AM05 run on Mg2BiS (space group R-3m) finished: electronic density of states near the Fermi level (within about 0.2 eV) = 0.227 states/eV per atom, average Fermi velocity = 8.979 10⁵ m/s
DFT (PBEsol) run on CsCl-type InRh (space group Pm-3m), (001) in-plane biaxial strain of -3%, no out-of-plane cell relaxation finished: electronic density of states near the Fermi level (within about 0.2 eV) = 0.436 states/eV per atom, average Fermi velocity = 5.111 10⁵ m/s, strain energy per atom = 32.84 meV/atom, average in-plane normal stress (+ tensile, − compressive) = -11.97 GPa
HISS run on Mo2Al3 (space group I4/mmm), +1.2% biaxial strain in the (001) plane finished: electronic density of states near the Fermi level (within about 0.2 eV) = 0.257 states/eV per atom, strain energy per atom = 4.595 meV/atom, average in-plane normal stress (+ tensile, − compressive) = 3.913 GPa
r2SCAN+rVV10 run on Cu3Au-type Pt3Ti, under 12 GPa pressure finished: electronic density of states near the Fermi level (within about 0.2 eV) = 0.349 states/eV per atom, average Fermi velocity = 2.971 10⁵ m/s
HSE03 run on zirconium tantalum silicide (ZrTaSi) (space group I4/mmm), (001) surface, slab thickness = 14.6 Å (remark: doubtful) finished: electronic density of states near the Fermi level (within about 0.2 eV) = 0.469 states/eV per atom
DFT (PBEsol) run on hafnium zirconium niobium nitride (HfZrNb2N4) (space group P3m1), (11-20) surface, slab thickness = 4.6 Å finished: electronic density of states near the Fermi level (within about 0.2 eV) = 0.696 states/eV per atom
r2SCAN-L run on intermetallic YPtAu4 (space group F-43m) finished: electronic density of states near the Fermi level (within about 0.2 eV) = 0.574 states/eV per atom
DFT (LDA) run on intermetallic TiVSn (space group I4/mmm) finished: electronic density of states near the Fermi level (within about 0.2 eV) = 0.708 states/eV per atom
PBEsol+SOC run on intermetallic Co3Pd2 (space group P4/mmm) finished: electronic density of states near the Fermi level (within about 0.2 eV) = 1.209 states/eV per atom, maximum spin magnetic moment on a single atom = 1.905 Bohr magnetons, magnitude of the largest atomic orbital magnetic moment = 0.116 Bohr magnetons
BEEF-vdW run on fluorite-type PtAl2 (space group Fm-3m), -1% uniaxial strain along [111] finished: electronic density of states near the Fermi level (within about 0.2 eV) = 0.398 states/eV per atom, average Fermi velocity = 9.940 10⁵ m/s, strain energy per atom = 0.781 meV/atom, uniaxial normal stress (compression negative) = -1.302 GPa
rSCAN run on HfZr3N (space group Pm-3m) finished: electronic density of states near the Fermi level (within about 0.2 eV) = 0.832 states/eV per atom
AM05 run on Re (space group Pm-3n) finished: electronic density of states near the Fermi level (within about 0.2 eV) = 1.020 states/eV per atom
PBEsol+D3 run on intermetallic Mg2Ga (space group P63/mmc) finished: electronic density of states near the Fermi level (within about 0.2 eV) = 0.365 states/eV per atom
DFT (PBEsol) run on Ta2FeCoPt4 (space group Cmmm) finished: electronic density of states near the Fermi level (within about 0.2 eV) = 0.659 states/eV per atom, DOS spin polarization near E_F = -49.63 %, modulus of rigidity (Hill average) = 134.4 GPa, Hill-averaged Young's modulus = 346.4 GPa, maximum spin magnetic moment on a single atom = 2.242 Bohr magnetons, ν_H = 0.289
r2SCAN+D3(BJ)-ATM+SOC run on Zr5Cu2Al (space group I4/mmm) finished: electronic density of states near the Fermi level (within about 0.2 eV) = 0.764 states/eV per atom
r2SCAN+rVV10 run on intermetallic CrIr2(001) surface (space group Cmcm), slab thickness = 4.2 Å finished: electronic density of states near the Fermi level (within about 0.2 eV) = 1.227 states/eV per atom
r2SCAN+rVV10 run on CoNi2Ga3 (space group P4/mmm), at 8 GPa finished: electronic density of states near the Fermi level (within about 0.2 eV) = 0.453 states/eV per atom
N12 run on gallium arsenide (GaAs) (space group P63/mmc) finished: electronic density of states near the Fermi level (within about 0.2 eV) = 0.406 states/eV per atom, average Fermi velocity = 8.437 10⁵ m/s, total energy per atom referenced to the zinc-blende (B3) structure = 321.5 meV/atom
DFT (r2SCAN) run on intermetallic YCu4Ga2 (space group I4/mmm) finished: electronic density of states near the Fermi level (within about 0.2 eV) = 0.324 states/eV per atom
DFT (PBEsol) run on intermetallic PbSn (space group R-3m) finished: electronic density of states near the Fermi level (within about 0.2 eV) = 0.181 states/eV per atom
SCAN+rVV10 run on magnesium scandium oxide (Mg2Sc6O) (space group Fm-3m), (110) in-plane biaxial strain of -4.5%, no out-of-plane cell relaxation finished: electronic density of states near the Fermi level (within about 0.2 eV) = 0.902 states/eV per atom, strain energy per atom = 50.43 meV/atom, average in-plane normal stress (+ tensile, − compressive) = -8.925 GPa
TASK run on iridium copper nitride (Ir3CuN) (space group Pm-3m) finished: electronic density of states near the Fermi level (within about 0.2 eV) = 0.585 states/eV per atom
MS0 run on intermetallic AgCu2AuSn2 (space group I4mm), +5.4% shear, axes [110] and [001] finished: electronic density of states near the Fermi level (within about 0.2 eV) = 0.304 states/eV per atom
DFT (r2SCAN) run on TiIrRhPt (space group Pmmm), +1.5% uniaxial strain along [100] finished: electronic density of states near the Fermi level (within about 0.2 eV) = 0.471 states/eV per atom, average Fermi velocity = 5.407 10⁵ m/s, strain energy per atom = 3.172 meV/atom, uniaxial normal stress (compression negative) = 4.675 GPa